DFT results

- γ-indium(III) selenide: r2SCAN and r2SCAN+rVV10 refractive index for light polarized perpendicular to the c axis 2.620, refractive index for light polarized along the c axis 2.588
- Ca4Al2Si2O11 in C2: r2SCAN index of refraction for b-polarized light 1.784, refractive index n for polarisation along θ = 80° from z, φ = 0° from x 1.785, refractive index n for polarisation along θ = 10° from z, φ = 180° from x 1.807
- MgZnTi$_{2}$O$_{6}$ in R3: r2SCAN refractive index for light polarized perpendicular to the c axis 2.283, refractive index for light polarized along the c axis 2.037
- molybdenum diselenide in P$\bar{6}$m2: r2SCAN refractive index for light polarized perpendicular to the c axis 3.931, refractive index for light polarized along the c axis 2.409 [expt.: MoSe2 (2H, P63/mmc): refractive index = 4.22 (single crystal, in the basal plane, 77 K, long-wavelength limit, n-type), refractive index = 3.26 (at 400 nm, Kramers-Kronig reflectivity)]
- AgZn$_{2}$GaTe$_{4}$ in I$\bar{4}$2m: r2SCAN refractive index for light polarized perpendicular to the c axis 2.963, refractive index for light polarized along the c axis 2.964
- C$_{9}$H$_{17}$NO$_{6}$ in P2$_{1}$: r2SCAN refractive index n for polarisation along θ = 57° from z, φ = 180° from x 1.539, index of refraction for b-polarized light 1.576, refractive index n for polarisation along θ = 33° from z, φ = 0° from x 1.623
- BaAg$_{2}$GeSe$_{2}$S$_{2}$ in C2: r2SCAN and r2SCAN+rVV10 refractive index n for polarisation along θ = 50° from z, φ = 0° from x 2.434, index of refraction for b-polarized light 2.583, refractive index for light polarized along the c axis 2.658
- CsSiB$_{3}$O$_{7}$ in Pna2$_{1}$: r2SCAN refractive index for light polarized along the a axis 1.526, index of refraction for b-polarized light 1.552, refractive index for light polarized along the c axis 1.577